Simulation summary

cubic Cs$_{2}$NaGaBr$_{6}$ in Fm$\bar{3}$m, in the Cs$_{2}$NaInBr$_{6}$ lattice by PET-MAD-S 1.6+D3(BJ) (machine-learned potential) -> longitudinal wave velocity of the polycrystalline aggregate 2.582 km/s, aggregate shear-wave velocity V$_{S}$ 1.517 km/s, θ$_{D}$ from the mean sound velocity 155.0 K
monoclinic Cd$_{5}$ZnSeS$_{3}$Te$_{2}$ in Cm by GGA-PBEsol -> longitudinal wave velocity of the polycrystalline aggregate 3.748 km/s, aggregate shear-wave velocity V$_{S}$ 1.771 km/s, θ$_{D}$ from the mean sound velocity 197.3 K
orthorhombic Ni$_{6}$SnPb in Cmmm by GGA-PBEsol -> longitudinal wave velocity of the polycrystalline aggregate 4.858 km/s, aggregate shear-wave velocity V$_{S}$ 2.331 km/s, θ$_{D}$ from the mean sound velocity 333.7 K
rocksalt yttrium nitride by LDA -> longitudinal wave velocity of the polycrystalline aggregate 7.669 km/s, aggregate shear-wave velocity V$_{S}$ 4.693 km/s, θ$_{D}$ from the mean sound velocity 639.0 K